First-principles data

| crystal | symmetry | case | experimental value | method | remark | result |
|---|---|---|---|---|---|---|
| Ba2Ag(PO4)2 | C2/m | at T = 300 K | - | r²SCAN | - | frequency at 50% cumulative lattice thermal conductivity for 100 nm grains 54 cm⁻¹; frequency at 90% cumulative lattice thermal conductivity for 100 nm grains 163 cm⁻¹ |
| Ba4Sb2Te(100) surface | I-42d | - | - | RPBE | on (100), next to Ba and Sb | RPBE activation energy for N2 dissociation from the gas phase 3.45 eV; RPBE activation energy for N2* dissociation 3.55 eV; RPBE transition-state energy for N2 dissociation 3.45 eV; DFT-RPBE energy of side-by-side N2 dissociation products 1.94 eV |
| SrCoIrP2 | I-4m2 | - | - | r²SCAN | - | EFG V_zz (Sr) -2.35 ×10²¹ V/m²; EFG asymmetry (Sr) 0.00; absolute value of the nuclear quadrupole coupling constant of strontium 17.3 MHz; highest-frequency Sr NQR line 2.89 MHz; EFG V_zz (Co) -3.48 ×10²¹ V/m²; EFG asymmetry (Co) 0.00 |
| Sc3ZrN | R3m | - | - | r²SCAN | - | calculated density 4.18 g/cm³; formation energy ΔE_cp relative to the most competing phases 45 meV atom⁻¹; cohesive energy 5.35 eV atom⁻¹; D(E_F) 0.66 per eV per atom |
| Sc2NiAl3 | P63/mmc | - | - | r²SCAN | - | d ln μ/d ln V of the magnetic moment μ 0.82; K 108 GPa |
| Ag2CuAsS4 | I-4 | (110) surface, ending in S over AgCu, from the bulk band edges | - | HSE06 | - | surface ionization potential (IP) 6.5 eV |
| CaLa4Al5 | P4/mmm | - | - | r²SCAN | metallic, and in good metals electrons carry most of the heat | B/G 2.19; longitudinal sound velocity 4.18 km/s; transverse wave speed c_T 2.23 km/s; v_m 2.49 km/s; T_D 246 K; minimum phonon thermal conductivity 0.53 W/m·K |
| TiSnPtS6 | R3 | +2.4% biaxial strain in the (0001) plane, other dimensions held | - | SevenNet-0+D3(BJ) (machine-learned potential) | doubtful: it relaxed to a cell whose proportions differ from the given one's by over 8% | lowest zone-center optical phonon frequency (negative if imaginary) 56.24 cm⁻¹ |
| MnUO4 | Cmmm | - | MnUO4 (Imma): density 7.57 g/cm³ (X-ray density) | r²SCAN+U | - | convex hull distance ΔE_hull 17 meV atom⁻¹; calculated density 7.53 g/cm³ |
| stannite CuZn2InS4 | I-42m | - | - | r²SCAN | - | mass-specific isochoric heat capacity at 298 K 0.415 J/g·K |
| CoP4O12 | P21 | - | - | r²SCAN+U | - | average volume per atom 14 Å^3/atom |
| wurtzite InP | - | Se at an interstitial site (Se_i) | - | r²SCAN+rVV10, against HSE06's band edges | - | defect donor level below the conduction band edge 1.23 eV; energy separation between the deepest defect level and the nearest band edge 0.24 eV |
| C15 ErAl2 | - | +2.4% (001) biaxial strain | unstrained ErAl2 (Fd-3m): ordered moment 8.8 μB (for Er, neutron diffraction) | GGA-PBEsol | doubtful: the run may have ended in a false, metastable or unconverged electronic or spin state | density of states N(E) averaged over approximately E_F ± 0.2 eV 5.532 states/eV per atom; near-E_F spin polarization -90.79 %; maximum site-projected spin moment 2.406 μB; elastic strain energy 100.8 meV atom⁻¹; average in-plane normal stress (+ tensile, − compressive) 3.720 GPa |
| Cu10Fe2Sb4S13 | I-42m | - | - | r²SCAN | - | conduction-band effective mass parallel to the ab plane 2.0 m0; electron effective mass along the c axis 1.9 m0 |
| 1T-Li2NiO2(0001) surface | - | thickness t = 14.8 Å | - | LDA+U+SOC | doubtful: it includes the strain energy of another functional's geometry | specific surface energy 0.6 J/m2 |
| LaMgPtAl | Amm2 | - | - | r²SCAN | - | unscreened free-electron (Drude) plasma energy 3.26 eV; lowest principal unscreened plasma frequency 3.01 eV; lowest bulk plasmon energy 12.79 eV; LSPR quality factor −ε′/ε″ (λ = 633 nm) 0.04; solar absorptance of an opaque sample 43 %; visible light transmission (VLT) through a 10 nm film 23 % |